First-principles data

We ran r2SCAN on Zr6Sn2C in P2_1/c, monoclinic and found that its ρ_calc is 6.85 g cm⁻³, its ΔE vs. competing phases is 136 meV per atom, its cohesion energy is 5.86 eV/atom and its D(E_F) is 0.49 per eV per atom.

When Ag2ZnSnS4 (AZTS) in I-4, tetragonal is calculated with r2SCAN, the ρ_calc is 4.77 g cm⁻³, the ΔE vs. competing phases is -12 meV per atom and the cohesion energy is 3.28 eV/atom. Experimentally, it has a density of 4.822 g/cm³ (pirquitasite, X-ray density, natural mineral).

When Al2B in R-3m is calculated with r2SCAN, the ρ_calc is 2.85 g cm⁻³, the ΔE vs. competing phases is 62 meV per atom, the cohesion energy is 4.43 eV/atom and the D(E_F) is 0.25 per eV per atom.

When amorphous As20Ge41Se8Te31 is calculated with r2SCAN+rVV10 (remark: a learned potential made the glass), the density d is 5.20 g cm⁻³.

We ran r2SCAN on Sr5Nb5O17 in Pnnm, orthorhombic and found that its ρ_calc is 5.26 g cm⁻³, its ΔE vs. competing phases is -2 meV per atom, its cohesion energy is 6.50 eV/atom and its D(E_F) is 0.14 per eV per atom.

We ran r2SCAN on amorphous Ni68Ti11W21 (remark: a learned potential made the glass) and found that its volumetric mass density is 11.349 g cm⁻³ and its energy of formation from the elements is -0.014 eV/atom.

When Y2S in P4/nmm, tetragonal is calculated with r2SCAN, the ρ_calc is 4.49 g cm⁻³, the ΔE vs. competing phases is 7 meV per atom, the cohesion energy is 5.24 eV/atom and the D(E_F) is 0.34 per eV per atom.

We ran r2SCAN+rVV10 on Ni2InSb3 in P3, trigonal and found that its ρ_calc is 7.25 g cm⁻³, its ΔE vs. competing phases is 59 meV per atom, its cohesion energy is 3.67 eV/atom and its D(E_F) is 0.32 per eV per atom.

When Hf3B in R-3m is calculated with r2SCAN, the ρ_calc is 12.80 g cm⁻³, the ΔE vs. competing phases is 20 meV per atom, the cohesion energy is 6.70 eV/atom and the D(E_F) is 0.55 per eV per atom.

We ran r2SCAN+rVV10 on In4SeS3 in Pm, monoclinic and found that its ρ_calc is 5.40 g cm⁻³, its ΔE vs. competing phases is 8 meV per atom and its cohesion energy is 3.50 eV/atom.

We ran rVV10 on MnGeSe4 in C2/m (spins alternating (010) planes) and found that its ρ_calc is 5.559 g cm⁻³ and its mean NN distance is 2.518 Å.

We ran r2SCAN+rVV10 on amorphous Hf45Zr23Si18Al14 oxynitride with 23% N (remark: a learned potential made the glass) and found that its volumetric mass density is 6.818 g cm⁻³, its modulus of elasticity is 147.163 GPa, its mean cationic coordination number ⟨CN⟩ is 5.599, its mean bond length ⟨d⟩ is 2.044 Å and its energy of formation from the elements is -2.997 eV/atom.

When amorphous Ge26S18Se56 is calculated with r2SCAN+rVV10 (remark: a learned potential made the glass), the volumetric mass density is 3.762 g cm⁻³, the modulus of elasticity is 12.789 GPa, the average number of nearest neighbors per atom is 2.520, the mean bond length ⟨d⟩ is 2.334 Å and the energy of formation from the elements is -0.169 eV/atom.

We ran r2SCAN+U on Cu2MoO4 in I-4, tetragonal and found that its ρ_calc is 4.94 g cm⁻³ and its ΔE vs. competing phases is 113 meV per atom.

When CoSc9Ga2Ta3Nb9O48 in P1, triclinic is calculated with r2SCAN, the ρ_calc is 5.56 g cm⁻³, the ΔE vs. competing phases is 16 meV per atom and the cohesion energy is 6.83 eV/atom.

When amorphous Ti53Ta47 oxide is calculated with r2SCAN+rVV10 (remark: a learned potential made the glass), the volumetric mass density is 5.881 g cm⁻³, the modulus of elasticity is 106.394 GPa, the mean cationic coordination number ⟨CN⟩ is 5.600, the mean bond length ⟨d⟩ is 1.948 Å and the energy of formation from the elements is -3.148 eV/atom.

We ran r2SCAN+rVV10 on amorphous Hf0.86Ta0.14O2.07 (remark: a learned potential made the glass) and found that its volumetric mass density is 9.299 g cm⁻³, its modulus of elasticity is 134.622 GPa, its mean cationic coordination number ⟨CN⟩ is 6.440, its mean bond length ⟨d⟩ is 2.096 Å and its energy of formation from the elements is -3.618 eV/atom.

When Ba16Zr3Ti12RuO48 in P1, triclinic is calculated with HSEsol, the ρ_calc is 6.32 g cm⁻³ and the ΔE vs. competing phases is 2 meV per atom.

We ran PBEsol on CaLa2O2 in I4/mmm, tetragonal and found that its ρ_calc is 3.95 g cm⁻³, its ΔE vs. competing phases is 148 meV per atom and its D(E_F) is 0.69 per eV per atom.

We ran r2SCAN+rVV10 on Cu2Se in P21/c (no spin) and found that its ρ_calc is 6.97 g cm⁻³ and its cohesion energy is 3.78 eV/atom. In the lab, Cu2Se (berzelianite, Fm-3m) shows a density of 6.835 g/cm³ (X-ray). In the lab, Cu2Se (phase not stated) shows a cohesive energy of 3.34 eV per atom (heats of formation).

When MoIn7Ga8Sb16 in I-42m, tetragonal is calculated with r2SCAN+rVV10, the ρ_calc is 5.67 g cm⁻³, the ΔE vs. competing phases is 93 meV per atom and the cohesion energy is 3.02 eV/atom.

When ZrAs (zirconium monoarsenide) in P6_3/mmc, hexagonal (started as NiAs type) is calculated with PBEsol, the ρ_calc is 6.807 g cm⁻³, the mean NN distance is 2.730 Å, the unit cell dimension a is 3.758 Å, the lattice constant c is 6.628 Å and the minimum Zr–neighbor distance d_min is 2.730 Å.

When Ti5NbRh6 in Immm, orthorhombic is calculated with r2SCAN, the ρ_calc is 8.87 g cm⁻³, the ΔE vs. competing phases is -13 meV per atom, the cohesion energy is 6.00 eV/atom and the D(E_F) is 0.51 per eV per atom.

We ran r2SCAN on Ti4PdZnGa10 in Immm and found that its ρ_calc is 7.31 g cm⁻³, its ΔE vs. competing phases is -5 meV per atom, its cohesion energy is 3.76 eV/atom and its D(E_F) is 0.31 per eV per atom.